Simulation summary

According to r2SCAN+U, ZnNi9Si2AsO16 (R-3m) has a V/N of 10 Å³/atom.
At the DFT (r2SCAN) level, CsBiGeO4 (No. 11) shows a V/N of 20 Å³/atom.